First-principles data

## Cr2NiPd8 in C2/m, no. 12
r2SCAN results
plasma frequency: 2.40 eV
rms Fermi velocity: 1.93 ×10⁵ m/s
resistivity times mean free path: 19.3 ×10⁻¹⁶ Ω m²
lowest plasma frequency: 2.12 eV
highest plasma frequency: 2.54 eV
resistivity times mean free path along best axis: 17.5 ×10⁻¹⁶ Ω m²

## BaCu2Ge2 in I4/mmm
r2SCAN results
plasma frequency: 5.20 eV
rms Fermi velocity: 7.44 ×10⁵ m/s
resistivity times mean free path: 14.1 ×10⁻¹⁶ Ω m²
lowest plasma frequency: 4.98 eV
highest plasma frequency: 5.60 eV
resistivity times mean free path along best axis: 13.8 ×10⁻¹⁶ Ω m²

## Y2WC2 in P42/mnm
r2SCAN results
plasma frequency: 2.33 eV
rms Fermi velocity: 3.00 ×10⁵ m/s
resistivity times mean free path: 28.6 ×10⁻¹⁶ Ω m²
lowest plasma frequency: 2.01 eV
highest plasma frequency: 2.47 eV
resistivity times mean free path along best axis: 26.1 ×10⁻¹⁶ Ω m²

## BaAgSn3 in I4mm, no. 107
r2SCAN results
plasma frequency: 4.63 eV
rms Fermi velocity: 9.69 ×10⁵ m/s
resistivity times mean free path: 24.5 ×10⁻¹⁶ Ω m²
lowest plasma frequency: 2.05 eV
highest plasma frequency: 5.48 eV
resistivity times mean free path along best axis: 18.1 ×10⁻¹⁶ Ω m²

## Ag2NiNpO6 in R-3, no. 148
r2SCAN+U results
plasma frequency: 0.88 eV
rms Fermi velocity: 0.93 ×10⁵ m/s
resistivity times mean free path: 66.6 ×10⁻¹⁶ Ω m²
lowest plasma frequency: 0.70 eV
highest plasma frequency: 0.95 eV
resistivity times mean free path along best axis: 58.0 ×10⁻¹⁶ Ω m²

## PdInTiTe3 in P21/m
r2SCAN+rVV10 results
plasma frequency: 2.02 eV
rms Fermi velocity: 3.02 ×10⁵ m/s
resistivity times mean free path: 40.6 ×10⁻¹⁶ Ω m²
lowest plasma frequency: 0.98 eV
highest plasma frequency: 3.05 eV
resistivity times mean free path along best axis: 18.7 ×10⁻¹⁶ Ω m²

## Sr2InSnSe5 in Cmc21, no. 36
r2SCAN+rVV10 results
plasma frequency: 1.84 eV
rms Fermi velocity: 2.69 ×10⁵ m/s
resistivity times mean free path: 45.3 ×10⁻¹⁶ Ω m²
lowest plasma frequency: 0.95 eV
highest plasma frequency: 2.19 eV
resistivity times mean free path along best axis: 31.7 ×10⁻¹⁶ Ω m²

## ZrZnGa in P-6m2
r2SCAN results
plasma frequency: 3.96 eV
rms Fermi velocity: 5.26 ×10⁵ m/s
resistivity times mean free path: 17.5 ×10⁻¹⁶ Ω m²
lowest plasma frequency: 3.06 eV
highest plasma frequency: 5.32 eV
resistivity times mean free path along best axis: 10.6 ×10⁻¹⁶ Ω m²

## Ag2Au8Zn3 in Cmmm, no. 65
r2SCAN results
plasma frequency: 6.28 eV
rms Fermi velocity: 10.3 ×10⁵ m/s
resistivity times mean free path: 13.8 ×10⁻¹⁶ Ω m²
lowest plasma frequency: 5.31 eV
highest plasma frequency: 7.56 eV
resistivity times mean free path along best axis: 10.1 ×10⁻¹⁶ Ω m²

## Bi3O3S in R-3
r2SCAN results
plasma frequency: 1.75 eV
rms Fermi velocity: 3.03 ×10⁵ m/s
resistivity times mean free path: 51.5 ×10⁻¹⁶ Ω m²
lowest plasma frequency: 1.56 eV
highest plasma frequency: 1.84 eV
resistivity times mean free path along best axis: 45.6 ×10⁻¹⁶ Ω m²

## Ca2RhCuSn4 in Amm2, no. 38
r2SCAN results
plasma frequency: 4.23 eV
rms Fermi velocity: 6.78 ×10⁵ m/s
resistivity times mean free path: 19.5 ×10⁻¹⁶ Ω m²
lowest plasma frequency: 3.91 eV
highest plasma frequency: 4.52 eV
resistivity times mean free path along best axis: 17.8 ×10⁻¹⁶ Ω m²

## WFeSi in Pnma, no. 62
r2SCAN results
plasma frequency: 2.82 eV
rms Fermi velocity: 2.36 ×10⁵ m/s
resistivity times mean free path: 15.9 ×10⁻¹⁶ Ω m²
lowest plasma frequency: 2.14 eV
highest plasma frequency: 3.34 eV
resistivity times mean free path along best axis: 11.9 ×10⁻¹⁶ Ω m²

## Pd4Pt3In in C2/m
r2SCAN results
plasma frequency: 3.91 eV
rms Fermi velocity: 2.92 ×10⁵ m/s
resistivity times mean free path: 11.2 ×10⁻¹⁶ Ω m²
lowest plasma frequency: 3.64 eV
highest plasma frequency: 4.07 eV
resistivity times mean free path along best axis: 10.3 ×10⁻¹⁶ Ω m²

## Sc2AuN in Cmcm, no. 63
r2SCAN results
plasma frequency: 2.91 eV
rms Fermi velocity: 2.82 ×10⁵ m/s
resistivity times mean free path: 18.2 ×10⁻¹⁶ Ω m²
lowest plasma frequency: 1.97 eV
highest plasma frequency: 3.42 eV
resistivity times mean free path along best axis: 14.1 ×10⁻¹⁶ Ω m²

## K3AgTe4 in Immm, no. 71
r2SCAN+rVV10 results
plasma frequency: 4.16 eV
rms Fermi velocity: 9.36 ×10⁵ m/s
resistivity times mean free path: 30.8 ×10⁻¹⁶ Ω m²
lowest plasma frequency: 0.25 eV
highest plasma frequency: 7.17 eV
resistivity times mean free path along best axis: 10.6 ×10⁻¹⁶ Ω m²

## Ca2MgPt2Al3 in Cm, no. 8
r2SCAN results
plasma frequency: 4.16 eV
rms Fermi velocity: 5.57 ×10⁵ m/s
resistivity times mean free path: 16.9 ×10⁻¹⁶ Ω m²
lowest plasma frequency: 3.10 eV
highest plasma frequency: 4.90 eV
resistivity times mean free path along best axis: 12.3 ×10⁻¹⁶ Ω m²

## Mg2IrPd in P4/mmm, no. 123
r2SCAN results
plasma frequency: 5.93 eV
rms Fermi velocity: 8.62 ×10⁵ m/s
resistivity times mean free path: 12.9 ×10⁻¹⁶ Ω m²
lowest plasma frequency: 5.67 eV
highest plasma frequency: 6.05 eV
resistivity times mean free path along best axis: 12.2 ×10⁻¹⁶ Ω m²

## Mn2CoGe in P4/mmm, no. 123
r2SCAN results
plasma frequency: 4.99 eV
rms Fermi velocity: 6.72 ×10⁵ m/s
resistivity times mean free path: 14.2 ×10⁻¹⁶ Ω m²
lowest plasma frequency: 4.80 eV
highest plasma frequency: 5.34 eV
resistivity times mean free path along best axis: 12.4 ×10⁻¹⁶ Ω m²

## GaBi in P4/nmm
r2SCAN+rVV10 results
plasma frequency: 7.56 eV
rms Fermi velocity: 11.1 ×10⁵ m/s
resistivity times mean free path: 10.5 ×10⁻¹⁶ Ω m²
lowest plasma frequency: 3.42 eV
highest plasma frequency: 8.94 eV
resistivity times mean free path along best axis: 7.94 ×10⁻¹⁶ Ω m²

## Sr2Pd5In4 in Fmmm, no. 69
r2SCAN results
plasma frequency: 3.26 eV
rms Fermi velocity: 5.10 ×10⁵ m/s
resistivity times mean free path: 25.7 ×10⁻¹⁶ Ω m²
lowest plasma frequency: 2.70 eV
highest plasma frequency: 4.08 eV
resistivity times mean free path along best axis: 18.7 ×10⁻¹⁶ Ω m²

## Nb3Al2N in P4132, no. 213
r2SCAN results
plasma frequency: 1.84 eV
rms Fermi velocity: 2.39 ×10⁵ m/s
resistivity times mean free path: 38.0 ×10⁻¹⁶ Ω m²

## Sc2Rh6P in Fm-3m, no. 225
r2SCAN results
plasma frequency: 4.18 eV
rms Fermi velocity: 3.53 ×10⁵ m/s
resistivity times mean free path: 10.6 ×10⁻¹⁶ Ω m²

## HfCu2Zn10 in Fmmm, no. 69
r2SCAN results
plasma frequency: 5.18 eV
rms Fermi velocity: 7.92 ×10⁵ m/s
resistivity times mean free path: 15.4 ×10⁻¹⁶ Ω m²
lowest plasma frequency: 4.66 eV
highest plasma frequency: 6.05 eV
resistivity times mean free path along best axis: 11.8 ×10⁻¹⁶ Ω m²

## BaSr5Pt3 in P2/m
r2SCAN results
plasma frequency: 1.53 eV
rms Fermi velocity: 3.32 ×10⁵ m/s
resistivity times mean free path: 77.8 ×10⁻¹⁶ Ω m²
lowest plasma frequency: 1.24 eV
highest plasma frequency: 1.65 eV
resistivity times mean free path along best axis: 57.5 ×10⁻¹⁶ Ω m²

## TiNiRhPd in Pmmm
r2SCAN results
plasma frequency: 4.00 eV
rms Fermi velocity: 4.22 ×10⁵ m/s
resistivity times mean free path: 14.3 ×10⁻¹⁶ Ω m²
lowest plasma frequency: 3.57 eV
highest plasma frequency: 4.34 eV
resistivity times mean free path along best axis: 12.2 ×10⁻¹⁶ Ω m²

## BaCuGa2Si in Imm2, no. 44
r2SCAN results
plasma frequency: 4.16 eV
rms Fermi velocity: 6.96 ×10⁵ m/s
resistivity times mean free path: 20.6 ×10⁻¹⁶ Ω m²
lowest plasma frequency: 3.10 eV
highest plasma frequency: 4.83 eV
resistivity times mean free path along best axis: 15.2 ×10⁻¹⁶ Ω m²

## MnFe5 in Amm2, no. 38
r2SCAN results
plasma frequency: 6.22 eV
rms Fermi velocity: 5.08 ×10⁵ m/s
resistivity times mean free path: 8.61 ×10⁻¹⁶ Ω m²
lowest plasma frequency: 5.91 eV
highest plasma frequency: 6.59 eV
resistivity times mean free path along best axis: 7.89 ×10⁻¹⁶ Ω m²

## Ce2IrIn8 in P4/mmm
r2SCAN results
plasma frequency: 3.33 eV
rms Fermi velocity: 4.63 ×10⁵ m/s
resistivity times mean free path: 23.1 ×10⁻¹⁶ Ω m²
lowest plasma frequency: 2.15 eV
highest plasma frequency: 3.78 eV
resistivity times mean free path along best axis: 18.8 ×10⁻¹⁶ Ω m²

## NbFeNi2 in I4/mmm, no. 139
r2SCAN results
plasma frequency: 4.50 eV
rms Fermi velocity: 3.96 ×10⁵ m/s
resistivity times mean free path: 10.7 ×10⁻¹⁶ Ω m²
lowest plasma frequency: 3.91 eV
highest plasma frequency: 4.78 eV
resistivity times mean free path along best axis: 9.68 ×10⁻¹⁶ Ω m²

## Y2CoIr3Si4 in P-4m2, no. 115
r2SCAN results
plasma frequency: 3.96 eV
rms Fermi velocity: 4.32 ×10⁵ m/s
resistivity times mean free path: 14.9 ×10⁻¹⁶ Ω m²
lowest plasma frequency: 2.27 eV
highest plasma frequency: 4.58 eV
resistivity times mean free path along best axis: 11.5 ×10⁻¹⁶ Ω m²

## NaPd6Si4 in P-6m2, no. 187
r2SCAN results
plasma frequency: 3.47 eV
rms Fermi velocity: 5.01 ×10⁵ m/s
resistivity times mean free path: 22.5 ×10⁻¹⁶ Ω m²
lowest plasma frequency: 3.09 eV
highest plasma frequency: 4.14 eV
resistivity times mean free path along best axis: 16.1 ×10⁻¹⁶ Ω m²

## Ba2PdAu6Si in R-3m
r2SCAN results
plasma frequency: 3.88 eV
rms Fermi velocity: 6.04 ×10⁵ m/s
resistivity times mean free path: 21.3 ×10⁻¹⁶ Ω m²
lowest plasma frequency: 3.02 eV
highest plasma frequency: 4.24 eV
resistivity times mean free path along best axis: 18.4 ×10⁻¹⁶ Ω m²